Formula	Symmetry	Functional	Relaxed volume (MLIP only) [A^3/atom]	Formation energy from geometry optimization with a machine learning interatomic potential alone [eV atom⁻¹]	ML-predicted energy above hull at the ML-relaxed geometry [meV/atom]
LiCrSe2	P-3m1	the learned potential PET-OMATPES, at its own relaxed structure and not DFT's	17.78	-1.107	76
trigonal Re2GeB2	P-3m1, #164	a learned potential, which relaxed it where DFT didn't	11.43	-0.079	178
tetragonal MnGe2F6	P42/m, #84	the learned potential PET-OMATPES, at its own relaxed structure and not DFT's	21.30	-2.417	-51
orthorhombic KNaO	Fddd, #70	a learned potential, which relaxed it where DFT didn't	17.78	-1.253	58
GeReTe	R-3m	a learned potential, which relaxed it where DFT didn't	21.05	0.171	246
tetragonal Cs3Rh3Cd8I2	P4/mmm, #123	a learned potential, which relaxed it where DFT didn't	30.73	-0.479	108
rhombohedral TlSr3BiO6	R-3c, #167	a learned potential, which relaxed it where DFT didn't	16.04	-2.110	98
rhombohedral La7Pt4As6	R3m, #160	the learned potential PET-MAD, at its own relaxed structure and not DFT's	25.77	-1.546	32
orthorhombic chromium oxide hydroxide	Fdd2, #43	a learned potential, which relaxed it where DFT didn't	9.03	-1.807	88
Mg3GeTe	P3m1	a learned potential, which relaxed it where DFT didn't	24.62	-0.511	115
hexagonal PbVS2	P63/mmc, #194	a learned potential, which relaxed it where DFT didn't	19.72	-0.823	25
Lu3ZrPd4	P4/nmm	a learned potential, which relaxed it where DFT didn't	19.32	-0.867	35